Simulation summary

| formula | symmetry | method | r2SCAN average linear TEC in the range 300–1000 K [ppm/°C] |
|---|---|---|---|
| monoclinic ScTi$_{4}$Se$_{8}$ | C2 | r2SCAN, quasi-harmonic to first order | 8.6 |